Calculated properties

Crystal  Symmetry  Case  experiment  Method  Remark  Result
VMo2O6  P42/mnm  -  -  r2SCAN+U, with independent particles  -  k_film(365 nm) 0.46; film n at 365 nm 2.51
monoclinic Rb2TlAcF8  P2/m, No. 10  -  -  HSE06  -  calculated energy gap 5.13 eV
cubic GaSb(110) on tetragonal Cu2ZnGeSe4(101)  -  -  -  r2SCAN+rVV10  -  work of separation per unit area 0.77 J m⁻²; shortest nearest-neighbour distance across the interface 2.46 Å; dipole potential step across the interface -0.44 eV
eta-Ti3Cu3O (110)  -  outermost layer Cu, subsurface 2 Ti  -  r²SCAN  -  electron work function 3.82 eV
tetragonal CrNb6O4  P4/mmm, No. 123  -  -  PBEsol  -  ΔHf -1.43 eV per atom
SrHfO3  R-3c  -  SrHfO3 (cubic perovskite, Pm-3m): band gap = 6.1 eV  SOGGA11-X  -  calculated energy gap 7.89 eV
monoclinic Mg8Rh2Ag  C2/m, No. 12  -  -  r²SCAN  -  unscreened free-carrier plasma energy ħω_p 4.98 eV; minimum Drude plasma frequency over polarization directions 4.75 eV; lowest plasmon energy 11.67 eV; −ε′/ε″ (633 nm) 0.35; solar absorptance of an opaque sample 32 %; visible light transmission (VLT) through a 10 nm film 24 %
tetragonal MoO2(001) on orthorhombic Cs2P3(001)  -  -  -  r2SCAN+rVV10  -  shortest nearest-neighbour distance across the interface 2.94 Å; dipole potential step across the interface 2.95 eV
orthorhombic YAgSnS3  Pnma, No. 62  V_S defect, site 4c at 0.39 0.25 0.05  -  HSE06  further charges may be stable  transition level ε(0/2+) measured from the VBM 1.17 eV; transition level ε(0/2+) measured down from the CBM 0.64 eV
Ba2NiUO6  Fm-3m  -  -  r2SCAN+U  -  magnetization M 0.20 μB per atom
trigonal NaYGeCl6  P-31c, No. 163  -  -  r2SCAN+rVV10 shifted to the HSE06 gap  -  long-wavelength limit of the optical refractive index n∞ 1.88; high-frequency dielectric constant 3.52; refractive index n (λ = 589 nm) 1.93; long-wavelength refractive-index anisotropy 0.056; Δn(589 nm) 0.065; Abbe number 24
HfZr6Ti  Amm2  -  -  r²SCAN  -  per-atom electron population of the occupied Hf(5d) states 3.0; hafnium 5d band centre (filled states only, Fermi level at zero) -1.61 eV; per-atom electron population of the occupied Zr(4d) states 3.1; zirconium 4d band centre (filled states only, Fermi level at zero) -1.61 eV; per-atom electron population of the occupied Ti(3d) states 2.7; titanium 3d band centre (filled states only, Fermi level at zero) -1.25 eV
tetragonal DyFeSi  P4/nmm, No. 129  -  -  r²SCAN  -  total magnetic moment μ_tot excluding 4f electrons 0.00 μB per formula unit
amorphous Ge38Se54S8  -  -  -  r2SCAN+rVV10  a learned potential made the glass  average Ge Born effective charge Z* 2.38 e; average S Born effective charge Z* -1.68 e; average Se Born effective charge Z* -1.42 e
MgV2O4  Cm  -  -  HSE06  -  calculated direct band gap 2.92 eV
orthorhombic In4GaBAs6  C222, No. 21  -  -  PET-OMat-S (machine-learned potential)  without LO-TO splitting  top zone-centre optical mode 471 cm^-1